PBE+D3 predicts that β-gallium(II) sulfide has a volume of the conventional unit cell (8 atoms) of 177.6 Å³.